Computed values

HSE06 run on tetragonal Hf2SiGeO8 [I-4m2] finished: excess enthalpy over a mechanical mixture of I41/amd HfSiO4 and I41/amd HfGeO4 = 5.982 meV per atom